CuZnF5 in C2/c by r2SCAN → elastic constant (C44) 12.4 GPa, elastic constant (C55) 58.5 GPa, elastic constant (C66) 16.4 GPa, elastic constant (C15) 42.3 GPa, elastic constant (C25) -12.6 GPa, elastic constant (C35) -16.1 GPa
Li4Al3Si3O12Cl in P-43n by r2SCAN → elastic constant (C11) 92.7 GPa, elastic constant (C12) 41.4 GPa, elastic constant (C44) 46.2 GPa
LiCa3Si2N5 in C2/c by r2SCAN → elastic constant (C11) 215 GPa, elastic constant (C12) 92.7 GPa, elastic constant (C13) 26.9 GPa, elastic constant (C22) 271 GPa, elastic constant (C23) 67.7 GPa, elastic constant (C33) 210 GPa
C12H22O4Pb (lead(II) hexanoate) in P-1 by r2SCAN+rVV10 → elastic constant (C24) 0.1 GPa, elastic constant (C25) -0.4 GPa, elastic constant (C26) -0.6 GPa, elastic constant (C34) 2.6 GPa, elastic constant (C35) -0.9 GPa, elastic constant (C36) 0.6 GPa
Sr5Sb3F in I4/mcm by r2SCAN+rVV10 → elastic constant (C11) 68.7 GPa, elastic constant (C12) 17.9 GPa, elastic constant (C13) 24.8 GPa, elastic constant (C33) 60.2 GPa, elastic constant (C44) 25.6 GPa, elastic constant (C66) 32.4 GPa
C8H20BNaO4 in P2_12_12 by r2SCAN+rVV10 → elastic constant (C11) 10.5 GPa, elastic constant (C12) 7.6 GPa, elastic constant (C13) 5.5 GPa, elastic constant (C22) 14.6 GPa, elastic constant (C23) 5.7 GPa, elastic constant (C33) 37.4 GPa
Ca4Mn3SbO12 in P-1 by r2SCAN+U → elastic constant (C44) 113 GPa, elastic constant (C55) 101 GPa, elastic constant (C66) 68.7 GPa, elastic constant (C14) 0.3 GPa, elastic constant (C15) -1.7 GPa, elastic constant (C16) 1.9 GPa
RuRh6Pt in P4/mmm by r2SCAN → elastic constant (C11) 455 GPa, elastic constant (C12) 210 GPa, elastic constant (C13) 203 GPa, elastic constant (C33) 454 GPa, elastic constant (C44) 188 GPa, elastic constant (C66) 210 GPa
Ca3PtIn3Ge2 in P-62m by r2SCAN → elastic constant (C11) 119 GPa, elastic constant (C12) 31.5 GPa, elastic constant (C13) 46.5 GPa, elastic constant (C33) 112 GPa, elastic constant (C44) 54.9 GPa
VMnB2 in Amm2 by r2SCAN → elastic constant (C11) 556 GPa, elastic constant (C12) 120 GPa, elastic constant (C13) 77.7 GPa, elastic constant (C22) 432 GPa, elastic constant (C23) 95.4 GPa, elastic constant (C33) 507 GPa
Bi2MgPdO6 in P2_1/c by r2SCAN → elastic constant (C11) 192 GPa, elastic constant (C12) 70.4 GPa, elastic constant (C13) 46.6 GPa, elastic constant (C22) 160 GPa, elastic constant (C23) 61.6 GPa, elastic constant (C33) 180 GPa
Fe2NbV3(PO4)6 in P1 by r2SCAN+U → elastic constant (C24) -3.8 GPa, elastic constant (C25) -3.5 GPa, elastic constant (C26) -18.8 GPa, elastic constant (C34) -8.4 GPa, elastic constant (C35) -13.8 GPa, elastic constant (C36) -6.9 GPa
HgGaCl3 in P21 by r2SCAN+rVV10 → elastic constant (C46) -4.0 GPa
Ca2Au2Bi in Cmmm by r2SCAN+rVV10 → elastic constant (C44) 14.3 GPa, elastic constant (C55) 23.0 GPa, elastic constant (C66) 21.3 GPa
ZnMn3O10 in P1 by r2SCAN+U+rVV10 → elastic constant (C44) 5.5 GPa, elastic constant (C66) 83.6 GPa, elastic constant (C14) 0.2 GPa
MgZr3O in Cmcm by r2SCAN → elastic constant (C11) 248 GPa, elastic constant (C12) 75.6 GPa, elastic constant (C13) 67.8 GPa, elastic constant (C22) 176 GPa, elastic constant (C23) 54.8 GPa, elastic constant (C33) 179 GPa
CaAl2O4 (monocalcium aluminate) in P6_3 by r2SCAN → elastic constant (C11) 176 GPa, elastic constant (C12) 83.8 GPa, elastic constant (C13) 40.2 GPa, elastic constant (C33) 116 GPa, elastic constant (C44) 43.0 GPa
TiTa2Nb6 in C2/m by r2SCAN → elastic constant (C44) 44.9 GPa, elastic constant (C55) 49.9 GPa, elastic constant (C66) 39.9 GPa, elastic constant (C15) -6.6 GPa, elastic constant (C25) 12.9 GPa, elastic constant (C35) -3.6 GPa
CaMg9Au3 in C2/m by r2SCAN → elastic constant (C46) 1.7 GPa
Fe13Ge3 in Pm-3m by r2SCAN → elastic constant (C11) 152 GPa, elastic constant (C12) 151 GPa, elastic constant (C44) 102 GPa
C10H12ClN3O in P-1 by r2SCAN+rVV10 → elastic constant (C11) 22.6 GPa, elastic constant (C12) 4.4 GPa, elastic constant (C13) 8.2 GPa, elastic constant (C22) 40.9 GPa, elastic constant (C23) 9.8 GPa, elastic constant (C33) 31.4 GPa
Sr2Cu(HSeO3)2(SeO3)2 in P-1 by r2SCAN → elastic constant (C11) 110 GPa, elastic constant (C12) 18.4 GPa, elastic constant (C13) 26.6 GPa, elastic constant (C22) 70.8 GPa, elastic constant (C23) 15.1 GPa, elastic constant (C33) 64.5 GPa
Ti3GeN2 in P6_3/mmc by r2SCAN → elastic constant (C11) 353 GPa, elastic constant (C12) 116 GPa, elastic constant (C13) 147 GPa, elastic constant (C33) 368 GPa, elastic constant (C44) 144 GPa
MoPd2Pt3 in Cmmm by r2SCAN → elastic constant (C44) 110 GPa, elastic constant (C55) 126 GPa, elastic constant (C66) 125 GPa